DFT results

r2SCAN+rVV10 run on Sc2SiAs (Cmcm, #63) finished: unit cell volume = 308.5 Å³, number of formula units Z = 4
PET-MAD-S 1.6 (machine-learned potential) run on BaHBr2 (P2/m, #10) finished: unit cell volume (8 atoms) = 232.0 Å³
vdW-DF run on LaInTe2 (R3m, #160) finished: unit cell volume (hexagonal axes, Z = 3) = 497.4 Å³, volume per atom = 41.45 Å³
r2SCAN meta-GGA run on Ta6W5Al (Immm, #71) finished: unit cell volume (Z = 2) = 403.4 Å³
r2SCAN+rVV10 run on Rb2UBr6 (C2/m, #12) finished: unit cell volume (18 atoms) = 641.2 Å³
PET-OMat (a learned potential that was trained on PBE), at its own relaxed structure and not DFT's run on ScAu2 (I4/mmm) finished: unit cell volume (Z = 2) = 112.2 Å³
r2SCAN meta-GGA run on Ti6Al2O (P-3m1, #164) finished: unit cell volume (Z = 1) = 135.4 Å³
DFT (PBE) run on RbLi3Br4 (Pmn21, #31) finished: unit cell volume = 497.4 Å³, number of atoms in the cell = 16
HSE06 hybrid DFT run on Zn2Ge3O8 (P4332, #212) finished: unit cell volume = 556.9 Å³, number of atoms in the cell = 52
r2SCAN meta-GGA run on VNi6Ir2 (C2/m, #12) finished: unit cell volume = 209.9 Å³, number of formula units Z = 2, volume per atom = 11.66 Å³
DFT (PBEsol) run on BaSr3O3 (R3m, #160) finished: unit cell volume (hexagonal axes) = 564.2 Å³, number of atoms in the cell = 21, volume per atom = 26.87 Å³
SevenNet-l3i5 (machine-learned potential) run on CuCoAl (P-62m, #189) finished: unit cell volume = 110.3 Å³, number of atoms in the cell = 9
r2SCAN+SOC run on Ti4TaRu5 (P4/mmm, #123) finished: unit cell volume = 146.7 Å³, number of formula units Z = 1
DFT (PBEsol) run on Cd2BiSbO6 (R-3, #148) finished: unit cell volume (hexagonal axes, Z = 3) = 428.4 Å³, volume per atom = 14.28 Å³
DFT-LDA run on β-Cu2HgI4 (I-42m, #121) finished: unit cell volume = 435.8 Å³, number of formula units Z = 2
r2SCAN+rVV10 run on LaAlO3 (Imma, #74) finished: unit cell volume (20 atoms) = 216.0 Å³
PET-MAD-S 1.6 (machine-learned potential) run on Ba4PoI4 (C2/m, #12) finished: unit cell volume (18 atoms) = 853.9 Å³
vdW-DF run on SnTe (Fmmm) finished: unit cell volume = 616.8 Å³, number of formula units Z = 8
MS-PBEl run on LiAlO2 (R3m, #160) finished: unit cell volume (hexagonal axes, Z = 3) = 124.5 Å³
r2SCAN+rVV10 run on AsTeCl (Pnma, #62) finished: unit cell volume = 321.7 Å³, number of atoms in the cell = 12
r2SCAN meta-GGA run on LuYCo2C2 (P-4m2, #115) finished: unit cell volume = 88.56 Å³, number of atoms in the cell = 6
optB86b-vdW run on Hf2ZrN (Cmmm, #65) finished: unit cell volume = 139.3 Å³, number of formula units Z = 2, volume per atom = 17.41 Å³
DFT-LDA run on 2H-VSe2 (remark: doubtful) finished: unit cell volume (6 atoms) = 111.3 Å³, volume per atom = 18.55 Å³
r2SCAN+U run on Bi2FeTiO6 (C2/c, #15) finished: unit cell volume (Z = 4) = 506.0 Å³
r2SCAN meta-GGA run on BaPo2 (P42/mnm, #136) finished: unit cell volume (Z = 2) = 312.1 Å³
DFT (PBEsol) run on Sr2TlInBrCl5 (P1, #1) finished: unit cell volume = 334.4 Å³, number of formula units Z = 1
r2SCAN meta-GGA run on Cu3IrO5 (P63/mmc, #194) finished: unit cell volume (18 atoms) = 225.7 Å³, volume per atom = 12.54 Å³
vdW-DF3-opt2 run on LiW2N4H3 (R3m) finished: unit cell volume (hexagonal axes) = 249.9 Å³, number of atoms in the cell = 30
r2SCAN+D3(BJ) run on HP1-SiS2 (P21/c, #14) finished: unit cell volume = 273.8 Å³, number of formula units Z = 4
DFT (PBE) run on Ba2NiIrO6 (C2/m, #12) finished: unit cell volume = 550.0 Å³, number of atoms in the cell = 40
DFT (PBE) run on Al2V4O13 (C2, #5) finished: unit cell volume = 1085 Å³, number of formula units Z = 2, volume per atom = 28.54 Å³
r2SCAN meta-GGA run on YNiAg (Pmma, #51) finished: unit cell volume = 119.4 Å³, number of formula units Z = 2